First-principles data

With r2SCAN, we obtain for low-temperature Ag7PS6 argyrodite a main component V_zz of the EFG tensor at P of 0.60 ×10²¹ V/m² and a phosphorus electric field gradient (EFG) asymmetry parameter of 0.00.

With r2SCAN+rVV10, we obtain for Ba2PbSbAs in P21/m, no. 11 a main component V_zz of the EFG tensor at As of 16.4 ×10²¹ V/m², an arsenic electric field gradient (EFG) asymmetry parameter of 0.14, a magnitude of C_Q(As) of 123 MHz and a highest As NQR frequency of 61.7 MHz.

With r2SCAN+rVV10, we obtain for SrMgSnCl6 in P42nm, no. 102 a main component V_zz of the EFG tensor at Sr of 2.03 ×10²¹ V/m², a strontium electric field gradient (EFG) asymmetry parameter of 0.60, a magnitude of C_Q(Sr) of 15.0 MHz, a highest Sr NQR frequency of 2.42 MHz, a main component V_zz of the EFG tensor at Mg of -0.29 ×10²¹ V/m² and a magnesium electric field gradient (EFG) asymmetry parameter of 0.63.

Calculations on Ac2RhCl in R-3m, no. 166 with r2SCAN+rVV10 yield a main component V_zz of the EFG tensor at Ac of -1.04 ×10²¹ V/m², an actinium electric field gradient (EFG) asymmetry parameter of 0.00, a main component V_zz of the EFG tensor at Rh of -5.22 ×10²¹ V/m², a rhodium electric field gradient (EFG) asymmetry parameter of 0.00 and a main component V_zz of the EFG tensor at Cl of 0.00 ×10²¹ V/m².

With r2SCAN+rVV10, we obtain for Rb2AgCaCl5 in Cmc21 a main component V_zz of the EFG tensor at Ag of 9.69 ×10²¹ V/m², a silver electric field gradient (EFG) asymmetry parameter of 0.60, a main component V_zz of the EFG tensor at Ca of 1.24 ×10²¹ V/m², a calcium electric field gradient (EFG) asymmetry parameter of 0.14, a magnitude of C_Q(Ca) of 1.23 MHz and a highest Ca NQR frequency of 0.262 MHz.

With r2SCAN, we obtain for La2RuGa2 in C2/m, no. 12 a main component V_zz of the EFG tensor at Ru of 3.50 ×10²¹ V/m², a ruthenium electric field gradient (EFG) asymmetry parameter of 0.19, a magnitude of C_Q(Ru) of 38.9 MHz and a highest Ru NQR frequency of 11.6 MHz.

With r2SCAN, we obtain for Sc7Hf in Fm-3m, no. 225 a main component V_zz of the EFG tensor at Hf of 0.00 ×10²¹ V/m².

With r2SCAN, we obtain for LaCo2PN in Cmcm, no. 63 a main component V_zz of the EFG tensor at La of 10.9 ×10²¹ V/m², a lanthanum electric field gradient (EFG) asymmetry parameter of 0.97, a magnitude of C_Q(La) of 54.1 MHz, a highest La NQR frequency of 10.4 MHz, a main component V_zz of the EFG tensor at Co of 3.53 ×10²¹ V/m² and a cobalt electric field gradient (EFG) asymmetry parameter of 0.47.

With r2SCAN+rVV10, we obtain for K2In3GaI6 in C2/m, no. 12 a main component V_zz of the EFG tensor at K of 0.195 ×10²¹ V/m², a potassium electric field gradient (EFG) asymmetry parameter of 0.79, a magnitude of C_Q(K) of 0.284 MHz, a highest K NQR frequency of 0.156 MHz, a main component V_zz of the EFG tensor at Ga of -1.11 ×10²¹ V/m² and a gallium electric field gradient (EFG) asymmetry parameter of 0.22.

With r2SCAN, we obtain for AgTaTeO6 in P-31c a main component V_zz of the EFG tensor at Ag of -0.061 ×10²¹ V/m², a silver electric field gradient (EFG) asymmetry parameter of 0.00, a main component V_zz of the EFG tensor at Ta of 17.6 ×10²¹ V/m², a tantalum electric field gradient (EFG) asymmetry parameter of 0.00, a magnitude of C_Q(Ta) of 1348 MHz and a highest Ta NQR frequency of 289 MHz.

Calculations on BaIr2F12 in P-1 with r2SCAN+rVV10 yield a main component V_zz of the EFG tensor at Ba of -4.59 ×10²¹ V/m², a barium electric field gradient (EFG) asymmetry parameter of 0.77, a magnitude of C_Q(Ba) of 26.2 MHz and a highest Ba NQR frequency of 14.3 MHz.

Calculations on ordered Ba0.75Ca0.25B6 in P4/mmm, no. 123 with r2SCAN yield a main component V_zz of the EFG tensor at Ca of -0.06 ×10²¹ V/m², a calcium electric field gradient (EFG) asymmetry parameter of 0.00, a magnitude of C_Q(Ca) of 0.062 MHz and a highest Ca NQR frequency of 0.013 MHz.

Calculations on KBeInI4 in P21/m with r2SCAN+rVV10 yield a main component V_zz of the EFG tensor at K of -1.01 ×10²¹ V/m², a potassium electric field gradient (EFG) asymmetry parameter of 0.62, a magnitude of C_Q(K) of 1.47 MHz, a highest K NQR frequency of 0.782 MHz, a main component V_zz of the EFG tensor at Be of -0.054 ×10²¹ V/m² and a beryllium electric field gradient (EFG) asymmetry parameter of 0.30.

With r2SCAN+rVV10, we obtain for Ca5Al2Sb6 in Pbam, no. 55 a main component V_zz of the EFG tensor at Al of 1.45 ×10²¹ V/m², an aluminum electric field gradient (EFG) asymmetry parameter of 0.19, a magnitude of C_Q(Al) of 5.15 MHz and a highest Al NQR frequency of 1.53 MHz.

Calculations on Li3SbS3 in Pna21, no. 33 with r2SCAN yield a main component V_zz of the EFG tensor at Sb of -25.6 ×10²¹ V/m², an antimony electric field gradient (EFG) asymmetry parameter of 0.11, a magnitude of C_Q(Sb) of 336 MHz and a highest Sb NQR frequency of 101 MHz.

With r2SCAN, we obtain for SrPt4Sn in F-43m, no. 216 a main component V_zz of the EFG tensor at Sr of 0.00 ×10²¹ V/m² and a main component V_zz of the EFG tensor at Sn of 0.00 ×10²¹ V/m².